First-principles data

compound & symmetry & case & theory & result \\
\hline
Zn4MnSe4S & Imm2 & - & r²SCAN & vibrational free energy at 50 K 30 meV per atom; vibrational free energy at 100 K 25 meV per atom; vibrational free energy at 200 K 5 meV per atom; vibrational free energy at 298 K -27 meV per atom; vibrational free energy at 600 K -166 meV per atom; vibrational free energy at 1000 K -410 meV per atom \\
AgBSe$_{2}$ & P-1 & - & r2SCAN+rVV10 & hole mass 10° off [10−1] 0.40 m0; hole mass 20° off [111] 2.6 m0; hole mass 22° off [1−11] 4.4 m0 \\
beta-SrNH & - & conduction-band electrons & r2SCAN with spin–orbit coupling & Seebeck coefficient α for a doping density of 1e+18/cm³ at 900 K -674 uV/K; Seebeck coefficient α for a doping density of 1e+19/cm³ at 900 K -476 uV/K; Seebeck coefficient α for a doping density of 1e+20/cm³ at 900 K -282 uV/K; Seebeck coefficient α for a doping density of 1e+21/cm³ at 900 K -115 uV/K \\
Cu$_{2}$GeTe$_{2}$S & Imm2 & - & r²SCAN & ⟨q$_{Bader}$⟩(Cu) 0.30 e; ⟨q$_{Bader}$⟩(Ge) 0.71 e; ⟨q$_{Bader}$⟩(Te) -0.28 e; ⟨q$_{Bader}$⟩(S) -0.76 e \\
C$_{10}$H$_{6}$Br$_{2}$Cl$_{2}$CuI$_{2}$N$_{2}$ & C2/c & - & r2SCAN+rVV10 & zz component of the Cu electric-field-gradient tensor in its principal axis system -9.70 ×10²¹ V/m²; EFG asymmetry parameter η at the Cu site 0.56; Cu NQCC (absolute value) 51.6 MHz; highest ν$_{NQR}$(Cu) 27.1 MHz; zz component of the N electric-field-gradient tensor in its principal axis system -4.90 ×10²¹ V/m²; EFG asymmetry parameter η at the N site 0.28 \\
ZrSiSe$_{4}$ & I4$_{1}$/amd & - & PBEsol & lowest ω$_{opt}$(Γ) (< 0 if imaginary) -43.18 cm-1 \\
RhPbRb$_{2}$Cl$_{8}$ & P-1 & - & r2SCAN+rVV10 & convex hull distance ΔE$_{hull}$ 92 meV per atom; cohesive energy of the solid 3.18 eV per atom; volumetric mass density 3.46 g cm⁻³; heat of formation with spin-orbit effects included -1.402 eV per atom \\
GaB$_{4}$As$_{3}$PSb & P1 & +1% (100) biaxial strain & SevenNet-l3i5+D3(BJ) (machine-learned potential) & volume per atom 15.3 A^3/atom \\
(NH4)2Fe(C2O4)Cl3·2H2O & P21/m & - & r2SCAN+U+rVV10 & maximum spin moment within an atomic sphere 3.99 μ_B \\
ErSc4SbAs4 & #87 & - & r²SCAN & compression modulus 84 GPa \\
Ag2S2O7 & P-1 & - & r²SCAN & elastic modulus c$_{11}$ 66.9 GPa; elastic modulus c$_{12}$ 44.1 GPa; elastic modulus c$_{13}$ 35.4 GPa; elastic modulus c$_{22}$ 70.5 GPa; elastic modulus c$_{23}$ 33.6 GPa; elastic modulus c$_{33}$ 59.2 GPa \\
In$_{2}$SrSe$_{4}$ & Cccm & - & r2SCAN+rVV10 & CBM effective mass 0.38 m0 \\